MACE-MPA-0 (machine-learned potential) run on rhombohedral ordered MgS0.5Se0.5 (space group #166) finished: volume of the unit cell (hexagonal axes) = 462.3 Å³, number of atoms in the cell = 24
DFT (PBEsol) run on rhombohedral W2HfVN4 (space group #160) finished: volume of the unit cell (hexagonal axes, 24 atoms) = 243.2 Å³
DFT (PBE) run on gamma-Sn3N4 finished: volume of the unit cell = 764.0 Å³, number of atoms in the cell = 56
SevenNet-0 (machine-learned potential) run on orthorhombic NbRu2CN2 (space group #38) finished: volume of the unit cell (Z = 2) = 127.1 Å³
r2SCAN meta-GGA run on monoclinic KCuTiS3 (space group #12) finished: volume of the unit cell (24 atoms) = 518.2 Å³
DFT (PBEsol) run on RbK2Nb3O9 (space group P3m1) finished: volume of the unit cell (Z = 1) = 195.4 Å³, volume per atom = 13.03 Å³
DFT-LDA run on monoclinic GaIn2BP4 (space group #6) finished: volume of the unit cell (8 atoms) = 156.0 Å³, volume per atom = 19.49 Å³
HSE06 hybrid DFT run on orthorhombic SrCaSnO4 (space group #26) finished: volume of the unit cell = 194.4 Å³, number of formula units Z = 2, volume per atom = 13.88 Å³